| Formula | Symmetry | Theory | Field gradient Vzz (Al) [×10²¹ V/m²] | Field gradient's asymmetry (Al) | Quadrupole coupling size (Al) [MHz] | Highest NQR line (Al) [MHz] |
|---|---|---|---|---|---|---|
| MgPt₄CuAl₂ | R3̄m | r2SCAN | 0.12 | 0.00 | 0.415 | 0.125 |